rock-salt EuS by HSEsol → spin moment of Eu 6.87 μB